DFT results

* monoclinic GeTa2Se4 (C2/m, monoclinic): r2SCAN conventional cell volume (Z = 2) 301.9 Å³
* monoclinic Sc3Te2Se (C2/m, monoclinic): r2SCAN volume of the conventional unit cell (Z = 4) 570.5 Å³
* orthorhombic CrW2O9 (Cmmm, orthorhombic): PET-OMAD-S (machine-learned potential) unit cell volume (24 atoms) 342.0 Å³
* monoclinic strontium cyanamide (C2/m, monoclinic): r²SCANh unit cell volume (24 atoms) 396.0 Å³
* hexagonal nickel monosilicide (P63/mmc, hexagonal): PET-OMat-S (machine-learned potential) cell volume 61.11 Å³, number of atoms in the cell 4
* tetragonal HgAuY4 (P4/mmm, tetragonal): PBEsol cell volume (6 atoms) 157.4 Å³
* orthorhombic Ga4AuPtY2 (Amm2, orthorhombic): r2SCAN conventional cell volume (Z = 2) 297.4 Å³
* tetragonal Pd2Pt2Fe7Mn3 (P4mm, tetragonal): SevenNet-l3i5 (machine-learned potential) (remark: not the ground state) unit cell volume 175.4 Å³, number of atoms in the cell 14, volume per atom 12.53 Å³
* rhombohedral In2Hf2C (R-3m, rhombohedral): r²SCAN+SOC volume of the unit cell (hexagonal axes) 290.8 Å³, number of atoms in the cell 15, volume per atom 19.39 Å³
* orthorhombic Rh6TaSb (Cmmm, orthorhombic): r2SCAN unit cell volume (32 atoms) 507.8 Å³
* Fr2BiH (I4mm): r²SCAN+rVV10 conventional cell volume (Z = 2) 406.6 Å³, volume per atom 50.83 Å³
* LaAg2Au2 (Immm): PBEsol unit cell volume (Z = 2) 209.1 Å³